compound; symmetry; functional; enthalpy of formation [eV/atom]
GaAlSSe₂; #9; DFT-PBEsol; -0.71